Ca4AsPO (I4mm), n-type carriers | r2SCAN+SOC | Seebeck coefficient α for a doping density of 1e+18/cm³ at room temperature -370 uV/K | Seebeck coefficient α for a doping density of 1e+19/cm³ at room temperature -183 uV/K | Seebeck coefficient α for a doping density of 1e+20/cm³ at room temperature -56 uV/K
Ta2OsIr2NiZn2 (C222), at 15 GPa | MVS | electronic DOS in a window of about ±0.4 eV centered on the Fermi energy 0.380 states/eV per atom
PbGaAlSe4 (P4/nbm) | B3LYP | lowest zone-center optical phonon frequency (negative if imaginary) -26.59 cm-1
Cu2Co2PtAl5 (C2/m) | PET-OMat-S (machine-learned potential) (remark: without LO-TO splitting) | maximum zone-center phonon frequency (no LO-TO splitting) 342 cm-1